DFT results

## Al$_{6}$ZnTi (P4/mmm)
r²SCAN results
cell volume: 125.4 Å³
number of formula units Z: 1
volume per atom: 15.68 Å³

## ZnSn$_{2}$CdO$_{4}$ (P4mm)
PBE+D3(BJ) results
unit cell volume (16 atoms): 258.9 Å³

## La2LuAlO6 (C2/m)
LDA results
conventional cell volume: 245.6 Å³
number of atoms in the cell: 20

## Cu$_{2}$CaO$_{2}$ (I4$_{1}$/amd)
HSE06 results
cell volume (20 atoms): 267.4 Å³